DFT results

formula; symmetry; case; method; result
HfRh2In; Fm-3m; -; PBEsol; frequency of the lowest Γ-point optical mode (negative values denote imaginary frequencies) 143.8 1/cm
tetragonal ordered Hf₀.₅Zr₀.₅N; P4/mmm, No. 123; -; PBE; frequency of the lowest Γ-point optical mode (negative values denote imaginary frequencies) 171.9 1/cm
trigonal AgCu₂Al; P3̄m1, No. 164; -; PET-MAD-S 1.6 (machine-learned potential); frequency of the lowest Γ-point optical mode (negative values denote imaginary frequencies) 73.04 1/cm
monoclinic BiSbSe₂Te; P2/m, No. 10; -; SevenNet-0+D3(BJ) (machine-learned potential); frequency of the lowest Γ-point optical mode (negative values denote imaginary frequencies) 33.30 1/cm
Mo2TaC2N; P-3m1; -; SevenNet-l3i5 (machine-learned potential); frequency of the lowest Γ-point optical mode (negative values denote imaginary frequencies) -227.7 1/cm
tetragonal titanium orthosilicate (TiSiO₄); I4̄m2, No. 119; -1.2% uniaxial strain along [110]; PBEsol; "frequency of the lowest Γ-point optical mode (negative values denote imaginary frequencies) 240.4 1/cm; mean phonon thermal conductivity κph at a temperature of 300 K 23.66 W m-1 K-1; basal-plane (⊥ c) lattice thermal conductivity at T = 300 K 24.41 W m-1 K-1; κL along the c axis at 300 K 22.15 W m-1 K-1; average lattice thermal conductivity of the isotopically pure crystal at 300 K 23.81 W m-1 K-1"
rhombohedral MoVC₂; R3̄m, No. 166; -; PET-OMAD-S (machine-learned potential); frequency of the lowest Γ-point optical mode (negative values denote imaginary frequencies) -106.5 1/cm
TaZr2C2N; P3m1; -; PBEsol; "frequency of the lowest Γ-point optical mode (negative values denote imaginary frequencies) 106.0 1/cm; phonon-limited basal-plane resistivity at 300 K 29.75 μΩ cm; ρc (phonon-limited, 300 K) 31.28 μΩ cm; λe-ph 0.764; electronic MFP λe (T = 300 K) 4.088 nm"
Fe2Co3Ag3; Pmmm; -; MACE-MPA-0 (machine-learned potential); frequency of the lowest Γ-point optical mode (negative values denote imaginary frequencies) 91.36 1/cm
trigonal CdHgZnTe₃; P3m1, No. 156; -; PET-OMAD-S (machine-learned potential); frequency of the lowest Γ-point optical mode (negative values denote imaginary frequencies) 20.13 1/cm
anatase titanium dioxide; I4₁/amd, No. 141; at 4.5 GPa; GFN1-xTB (tight binding); frequency of the lowest Γ-point optical mode (negative values denote imaginary frequencies) 21.15 1/cm
rhombohedral LiYTe₂; R3̄m, No. 166; -; LDA; frequency of the lowest Γ-point optical mode (negative values denote imaginary frequencies) 96.64 1/cm
MoTi2N3; I4/mmm; -; r²SCAN; frequency of the lowest Γ-point optical mode (negative values denote imaginary frequencies) 51.39 1/cm
rhombohedral Ta₃W₃Al₂; R32, No. 155; -; PBEsol; frequency of the lowest Γ-point optical mode (negative values denote imaginary frequencies) 70.17 1/cm
TiAgGa2; I-4m2; -; r²SCAN; frequency of the lowest Γ-point optical mode (negative values denote imaginary frequencies) 94.49 1/cm
cubic TiWMoNi; F4̄3m, No. 216; -; LDA; frequency of the lowest Γ-point optical mode (negative values denote imaginary frequencies) 144.2 1/cm